PET-OMat-S+D3(BJ) (machine-learned potential) predicts that K2Li2SnTe4 (space group C222) has a cell volume V (18 atoms) of 583.9 Å³.

SevenNet-l3i5 (machine-learned potential) gives rock-salt InSe (space group Fm-3m) a cell volume V of 209.1 Å³ and a number of atoms in the cell of 8.

PET-OMat-S (machine-learned potential) gives W3Co2Al3 (space group P-62m) a cell volume V (8 atoms) of 116.5 Å³.

r2SCAN predicts that Mn5Ge3 (space group P63/mcm) has a cell volume V (Z = 2) of 224.0 Å³.

r2SCAN+U gives Bi<sub>2</sub>NiMnO<sub>6</sub> (space group No. 146) a cell volume V (hexagonal axes) of 355.5 Å³ and a number of atoms in the cell of 30.

HSE06 gives AgTaO<sub>3</sub> (space group No. 167) a cell volume V (hexagonal axes, 30 atoms) of 364.5 Å³ and a volume per atom of 12.15 Å³.

r2SCAN+rVV10 predicts that BiScO2 (space group R-3m) has a cell volume V (hexagonal axes, Z = 3) of 178.6 Å³ and a volume per atom of 14.88 Å³.

r2SCAN gives Cd<sub>3</sub>HgSSe<sub>2</sub>Te (space group No. 8) a cell volume V of 472.6 Å³, a number of formula units Z of 2 and a volume per atom of 29.54 Å³.